First-principles data

[HSE06] MnSe [P63/mmc, No. 194]: total spin moment = 0.00 μB per formula unit